First-principles data

r²SCAN shifted to the HSE06 gap gives FeGeOS in Pca21, #29 a calculated offset of the absorption onset above the band gap of 0.17 eV, a photon energy hν at the 10 per micron onset of direct absorption of 2.39 eV, a linear absorption coefficient (direct transitions, 589 nm) of 0.00 per μm and an ideal solar cell efficiency for a 0.5 μm thick absorber with direct absorption only of 14.6 %.

r²SCAN+rVV10 shifted to the HSE06 gap gives La3BSe6 in Cmc21 a calculated offset of the absorption onset above the band gap of 0.34 eV, a photon energy hν at the 10 per micron onset of direct absorption of 3.25 eV, a linear absorption coefficient (direct transitions, 589 nm) of 0.00 per μm and an ideal solar cell efficiency for a 0.5 μm thick absorber with direct absorption only of 10.7 %.

r²SCAN shifted to the HSE06 gap gives NaTl2PuF6 in C2/m a calculated offset of the absorption onset above the band gap of 1.25 eV, a photon energy hν at the 10 per micron onset of direct absorption of 6.75 eV, a linear absorption coefficient (direct transitions, 589 nm) of 0.00 per μm and an ideal solar cell efficiency for a 0.5 μm thick absorber with direct absorption only of 3.8 %.

r²SCAN+rVV10 shifted to the HSE06 gap predicts that α-SnS in Pnma has a calculated offset of the absorption onset above the band gap of 0.38 eV, a photon energy hν at the 10 per micron onset of direct absorption of 2.10 eV, a linear absorption coefficient (direct transitions, 589 nm) of 10 per μm and an ideal solar cell efficiency for a 0.5 μm thick absorber with direct absorption only of 21.5 %.

r²SCAN+U shifted to the HSE06 gap predicts that the magnesium manganese oxide MgMn2O4 in Imma, #74 has a calculated offset of the absorption onset above the band gap of 0.43 eV, a photon energy hν at the 10 per micron onset of direct absorption of 2.41 eV, a linear absorption coefficient (direct transitions, 589 nm) of 2.0 per μm and an ideal solar cell efficiency for a 0.5 μm thick absorber with direct absorption only of 16.4 %.

r²SCAN shifted to the HSE06 gap predicts that ZnIrF6 in R-3 has a calculated offset of the absorption onset above the band gap of 0.02 eV, a linear absorption coefficient (direct transitions, 589 nm) of 0.00 per μm and an ideal solar cell efficiency for a 0.5 μm thick absorber with direct absorption only of 9.7 %.

r²SCAN+U shifted to the HSE06 gap gives VSi2O6 in C2/c, #15 a calculated offset of the absorption onset above the band gap of 0.03 eV, a photon energy hν at the 10 per micron onset of direct absorption of 4.48 eV, a linear absorption coefficient (direct transitions, 589 nm) of 0.00 per μm and an ideal solar cell efficiency for a 0.5 μm thick absorber with direct absorption only of 8.2 %.

r²SCAN+rVV10 shifted to the HSE06 gap predicts that AlSiSe in R-3m, #166 has a calculated offset of the absorption onset above the band gap of 0.90 eV, a photon energy hν at the 10 per micron onset of direct absorption of 3.32 eV, a linear absorption coefficient (direct transitions, 589 nm) of 0.00 per μm and an ideal solar cell efficiency for a 0.5 μm thick absorber with direct absorption only of 7.1 %.

r²SCAN shifted to the HSE06 gap+SOC gives YAgTe2 in R-3m a calculated offset of the absorption onset above the band gap of 0.90 eV, a photon energy hν at the 10 per micron onset of direct absorption of 2.69 eV, a linear absorption coefficient (direct transitions, 589 nm) of 0.097 per μm and an ideal solar cell efficiency for a 0.5 μm thick absorber with direct absorption only of 9.6 %.

r²SCAN+rVV10 shifted to the HSE06 gap predicts that GdPSe2S2 in P-1, #2 has a calculated offset of the absorption onset above the band gap of 0.49 eV, a photon energy hν at the 10 per micron onset of direct absorption of 3.56 eV, a linear absorption coefficient (direct transitions, 589 nm) of 0.00 per μm and an ideal solar cell efficiency for a 0.5 μm thick absorber with direct absorption only of 8.9 %.

r²SCAN+rVV10 shifted to the HSE06 gap gives Na3La2PrTe6 in C2/m (remark: 4f levels left out) a calculated offset of the absorption onset above the band gap of 0.78 eV, a photon energy hν at the 10 per micron onset of direct absorption of 2.76 eV, a linear absorption coefficient (direct transitions, 589 nm) of 0.00 per μm and an ideal solar cell efficiency for a 0.5 μm thick absorber with direct absorption only of 6.0 %.

r²SCAN+U shifted to the HSE06 gap predicts that LiV(HPO4)(PO4) in P21 has a calculated offset of the absorption onset above the band gap of 0.24 eV, a photon energy hν at the 10 per micron onset of direct absorption of 3.94 eV, a linear absorption coefficient (direct transitions, 589 nm) of 0.00 per μm and an ideal solar cell efficiency for a 0.5 μm thick absorber with direct absorption only of 4.7 %.